| Crystal | Space group | Method | Remark | Net moment [μB/formula unit] |
|---|---|---|---|---|
| orthorhombic NbVO₄ | #65 | PBE | other calculations of this phase find no net moment | 1.88 |
| Ta2CdC | R-3m | r2SCAN | - | 0.00 |
| InGaO3 | Pna21 | r2SCAN | - | 0.00 |
| Ho3GaO6 | Cmc21 | r2SCAN | 4f moments left out | 0.00 |
| trigonal Co₅Si | #164 | mBEEF | - | 8.38 |
| Y2CF | R-3m | r2SCAN | - | 0.00 |
| tetragonal MoMg₂O₅ | #139 | r2SCAN | - | 0.00 |
| Ni5GaAs | P4/mmm | r2SCAN | - | 0.00 |
| monoclinic TlKO | #12 | PBE | - | 0.00 |
| MnCo | Pmm2 | r2SCAN | - | 3.3 |
| triclinic SnPt₄Cu₄La₁₆Ba₇O₄₀ | #1 | r²SCAN+U | the magnetic order is undecided | 4.00 |
| rhombohedral AuFe | #166 | r2SCAN | another spin order may be lower | 3.04 |
| monoclinic ZrPbTl₃Te₄I | #14 | r²SCAN+rVV10 | - | 0.00 |
| tetragonal CoMnPaSi₂ | #129 | r2SCAN | - | 2.98 |
| tetragonal HfSiS | #129 | r2SCAN | - | 0.00 |
| corundum-type Ga₂O₃ | - | PBE0 | - | 0.00 |